Computed values

monoclinic N4Na2PaTa (space group P2/m); r2SCAN; ΔE_hull: 53 meV atom⁻¹; atomisation energy per atom: 5.68 eV per atom; volumetric mass density: 7.82 g/cc; formation enthalpy with spin-orbit coupling: -1.234 eV per atom
tetragonal Au4BiInSb2 (space group I4/mmm); r2SCAN; shortest Au–In distance: 2.78 Å; shortest Au–Bi distance: 2.87 Å; shortest Au–Sb distance: 2.87 Å
tetragonal As3Ba2GePd4 (space group P-4m2); r2SCAN; (ρλ)_max (worst transport axis): 46.3 ×10⁻¹⁶ Ω m²
Ca2BiO2(AsO4) (space group Cmc21), neutral Bi vacancy, Bi-rich; r2SCAN; formation energy E_f: 6.63 eV
tetragonal SiTi2 (space group I4/mcm); r2SCAN; thermal pressure coefficient along the a axis at room temperature: 3.0 MPa/K; thermal pressure slope ∂P_th/∂T along b at room temperature: 3.0 MPa/K; ∂P_c/∂T at constant strain at room temperature: 4.1 MPa/K
monoclinic hafnia (space group P21/c), complex formed by hafnium-site calcium and hafnium-site niobium; PBE0 (remark: the host may rearrange around Ca_Hf–Nb_Hf(+1)); (+/−) CTL above the VBM: 1.34 eV
o-C3Fe7 (space group Pnma); r2SCAN; electronic DOS at the Fermi energy: 0.46 per eV per atom
rhombohedral Cr3Hf2Si (space group R-3m); r2SCAN; ω_p: 2.60 eV; rms Fermi velocity ⟨v_F²⟩^(1/2): 2.16 ×10⁵ m/s; resistivity–mean free path product (ρλ): 17.7 ×10⁻¹⁶ Ω m²; ħω_p,min: 2.54 eV; largest principal plasma frequency: 2.63 eV; resistivity scaling figure of merit ρλ for the best axis: 16.8 ×10⁻¹⁶ Ω m²
La6CoRh2 (space group P21/c); r2SCAN; EFG tensor eigenvalue V_zz for Co: 4.03 ×10²¹ V/m²; EFG asymmetry (Co): 0.83; Co quadrupolar coupling constant C_Q (absolute value): 41.0 MHz; highest-frequency Co NQR line: 8.13 MHz; EFG tensor eigenvalue V_zz for Rh: -10.7 ×10²¹ V/m²; EFG asymmetry (Rh): 0.07
tetragonal Al2Mg6Sr (space group P4/mmm), (001) plane strained biaxially by -0.75%; LDA (remark: doubtful); electronic DOS in a window of about ±0.2 eV centered on the Fermi energy: 0.398 states/eV per atom
tetragonal FeMn3Ti4 (space group P4/mmm); SCAN; electronic DOS in a window of about ±0.4 eV centered on the Fermi energy: 1.068 states/eV per atom
Y6AsS5 (space group C2/m); r2SCAN; spectral position of the reflectivity minimum: 450 nm; reflectance at the dip: 5 %
rhombohedral CGaTi6 (space group R-3); r2SCAN; cell volume per atom: 15.5 Å³/atom
rhombohedral Ba4Nb2O12Te (space group R3m), oxygen self-interstitial, at the allowed chemical potentials that minimize its formation energy; r2SCAN with HSE06 band edges (remark: further charges may be stable); energy of formation for net charge +4 with the electron chemical potential at the VBM: -0.40 eV; energy of formation for net charge +3 with the electron chemical potential at the VBM: -0.11 eV; energy of formation for net charge +2 with the electron chemical potential at the VBM: 0.55 eV; energy of formation for net charge +1 with the electron chemical potential at the VBM: 1.28 eV; energy of formation for net charge 0 with the electron chemical potential at the VBM: 2.50 eV; energy of formation for net charge -1 with the electron chemical potential at the VBM: 5.05 eV
orthorhombic Mo5Ta (space group Cmmm); r2SCAN; theoretical energy band gap: 0.00 eV
C7H5ClN4 (space group P-1); r2SCAN+rVV10; effective mass of holes at 3° to the a-axis: 2.1 m_0; hole mass 4° off the ab-plane normal: 4.2 m_0; hole effective mass m_h* at 4° from [010]: 9.1 m_0
C15 Co2Zr, zirconium-site lanthanum, 1 out of 8; TM (remark: doubtful: it includes the strain energy of another functional's geometry); substitutional energy: 1.47 eV
KGaTe3 (space group P1); r2SCAN+rVV10; per-atom electron population of the occupied K(3p) states: 6.0; DOS-weighted average of E − E_VBM over occupied K 3p states: -14.16 eV; per-atom electron population of the occupied Ga(4s) states: 1.1; DOS-weighted average of E − E_VBM over occupied Ga 4s states: -6.72 eV; per-atom electron population of the occupied Ga(4p) states: 1.9; per-atom electron population of the occupied Te(5s) states: 1.8
cubic N3OSc4 (space group Pm-3m); r2SCAN; volumetric mass density: 4.40 g/cc; formation energy ΔE_cp relative to the most competing phases: 12 meV atom⁻¹; atomisation energy per atom: 6.66 eV per atom; D(E_F): 0.16 per eV per atom
orthorhombic MgNiO4Sn (space group Imma); r2SCAN+U; B/G: 2.29; longitudinal sound velocity v_L: 6.75 km/s; transverse acoustic velocity: 3.55 km/s; average sound velocity: 3.97 km/s; Debye temperature θ_D: 524 K; minimum lattice thermal conductivity κ_min: 1.5 W/mK
tetragonal CdPb4Te5 (space group I4/mmm); r2SCAN+rVV10; electron mass m* in the basal (ab) plane: 0.33 m_0; c-axis electron effective mass: 0.095 m_0
hexagonal CuKSe (space group P63/mmc); perturbation theory (r2SCAN); optical dielectric constant (AMSET input): 6.5
monoclinic ordered SnTe0.5Se1.5 (space group Pm), T = 600 K; r2SCAN+rVV10; third- to second-order force ratio F_3/F_2 in percent at classical thermal displacements: 26; % of heat-carrying phonon scattering from 4ph processes: 9; 100 × κ_C/(κ_P + κ_C): 7
tetragonal AlCu2GaTe4 (space group I-4); r2SCAN+rVV10; electron mass m* in the basal (ab) plane: 0.25 m_0; c-axis electron effective mass: 0.26 m_0